First-principles data

r2SCAN+rVV10 predicts that AgIn2AsS2 [I-4m2, tetragonal] has an isochoric heat capacity (50 K) of 55.8 J/(mol K), an isochoric heat capacity (100 K) of 95.4 J/(mol K), an isochoric heat capacity (200 K) of 130.2 J/(mol K), an isochoric heat capacity (298 K) of 139.8 J/(mol K), an isochoric heat capacity (600 K) of 147.0 J/(mol K) and an isochoric heat capacity (1000 K) of 148.8 J/(mol K).
r2SCAN+U gives Cr(SeO3)F [P-1, triclinic] a vibrational entropy (50 K) of 6.0 J/(mol K), a vibrational entropy (100 K) of 26.4 J/(mol K), a vibrational entropy (200 K) of 73.2 J/(mol K), a vibrational entropy (298 K) of 113.4 J/(mol K), a vibrational entropy (600 K) of 202.2 J/(mol K) and a vibrational entropy (1000 K) of 274.8 J/(mol K).
PBEsol+DMFT predicts that TaV3C4 [Pm-3m, cubic] has an electronic heat capacity coefficient γ of 12.568 mJ/(mol K²).
PBEsol+DMFT predicts that Ca6NiAs2 (10-10) [P-62m, hexagonal] (6.8 Å thick film) has an electronic heat capacity coefficient γ of 14.850 mJ/(mol K²).
PBEsol+DMFT gives NbAu (100) [Cmme, orthorhombic] (3.6 Å thick film) an electronic heat capacity coefficient γ of 5.598 mJ/(mol K²).
r2SCAN predicts that zircon-type NdVO4 has an isochoric heat capacity (50 K) of 19.2 J/(mol K), an isochoric heat capacity (100 K) of 52.2 J/(mol K), an isochoric heat capacity (200 K) of 91.8 J/(mol K), an isochoric heat capacity (298 K) of 111.6 J/(mol K), an isochoric heat capacity (600 K) of 136.2 J/(mol K) and an isochoric heat capacity (1000 K) of 144.6 J/(mol K).
r2SCAN, quasi-harmonic to first order, at constant pressure, with the electrons' part, if any predicts that ZnPtO2 [P42/mmc, tetragonal] has a heat capacity at constant pressure at 300 K by r2SCAN of 78.0 J/(mol K).
r2SCAN predicts that Sr2TiPt4Sn3 [P-4m2, tetragonal] has an energy above hull of 81 meV/atom, a cohesive energy of 4.92 eV/atom, a states at Fermi level of 0.46 per eV per atom, an unenhanced Sommerfeld coefficient of 10.8 mJ/(mol K²), a density of 10 g/cm³ and a formation energy with spin-orbit coupling of -0.822 eV/atom.